formula; space group; case; theory; result
CaZnSi; P63/mmc, hexagonal; -; DFT-r2SCAN; "ρ(300 K) for 8 nm × 8 nm wire (r2SCAN, SOC-corrected where applicable) 174.9 μΩ cm; Drude momentum relaxation time of electrons at 300 K in r2SCAN, with any spin-orbit coupling correction included 27.0 fs; phonon-limited resistivity at 77 K from the Ziman formula (r2SCAN, including any spin-orbit correction) 10.59 μΩ cm; Drude plasma energy at the r2SCAN level, with any correction for the spin-orbit interaction 1.50 eV; relative increase in electron-phonon resistivity with temperature at 300 K in r²SCAN (spin-orbit correction included, if any) 0.374 % per K; ρ_max/ρ_min over directions (r2SCAN, SOC-corrected where applicable) 1.85"
Cu2SiTe2Se; Cmc21, orthorhombic; -; HSE06 + spin-orbit coupling; "undoped Seebeck coefficient at 600 K -219 uV/K; undoped Seebeck coefficient at 900 K -129 uV/K"
Ba4PoSe3; Pmmm; -; r2SCAN shifted to the HSE06 gap + spin-orbit coupling; "n_a(589 nm) 2.56; refractive index along the b axis at 589 nm 2.53; real part of the refractive index for E ∥ c at 589 nm 2.56"
Cu2HgSnSeS3; Cm; -; DFT-r2SCAN; "vib. free energy (50 K) 29 meV/atom; vib. free energy (100 K) 24 meV/atom; vib. free energy (200 K) 1 meV/atom; vib. free energy (298 K) -33 meV/atom; vib. free energy (600 K) -178 meV/atom; vib. free energy (1000 K) -430 meV/atom"
Y5MgSe6; C2/m; -; DFT-r2SCAN; "shortest Mg–Se distance 2.73 Å; shortest Y–Se distance 2.85 Å"
CS2; Cmce; at 2 GPa; r2SCAN+D3(BJ); "photon energy at which the absorption coefficient reaches 10 μm⁻¹ 3.040 eV; reflectivity R(λ = 589 nm) 21.36 %; real part of the complex refractive index at 589 nm 2.719; imaginary refractive index (589 nm) 0.000; real part of the complex refractive index at 193 nm 1.246; imaginary refractive index (193 nm) 0.161"
Ba3SrTa2O9; P-3m1, trigonal; -; GW (G0W0 from r2SCAN); calculated band gap 5.6 eV
Pd2CuAl3; P-3m1, trigonal; -; DFT-HSE06; lowest zone-center optical phonon frequency (negative if imaginary) 93.69 cm^-1